{"compound": "MnN", "space_group": "I4/mmm", "experimental value": "MnN (θ, tetragonally distorted rocksalt, I4/mmm): ordered moment = 3.3 μB (for Mn, 298 K, neutron powder diffraction)", "method": "LDA", "DOS near EF (about ±0.4 eV) [states/eV per atom]": 0.777, "largest local spin magnetic moment μ_spin [μB]": 2.342, "spin-orbit-induced magnetic anisotropy energy (positive for an easy axis) [meV atom⁻¹]": 0.079, "magnetocrystalline anisotropy energy density (positive for an easy axis) [MJ/m³]": 1.573, "M_orb for the most magnetic atomic species [μB]": -0.002}
{"compound": "hexagonal Y-Ir-In compound Y₃Ir₂In₄", "space_group": "#174", "system": "substitutional Au on the Ir site (next to 3 In and 6 Y), 8.33% Au-doped", "method": "PBEsol", "DOS near EF (about ±0.4 eV) [states/eV per atom]": 0.556}
{"compound": "tetragonal LaCoBN", "space_group": "#129", "system": "substitutional Al on the B site, 1 out of 8", "method": "r2SCAN", "DOS near EF (about ±0.4 eV) [states/eV per atom]": 0.290}
{"compound": "orthorhombic palladium monosilicide", "system": "substitutional Ga on the Pd site, 1 out of 16", "method": "TM", "DOS near EF (about ±0.4 eV) [states/eV per atom]": 0.318}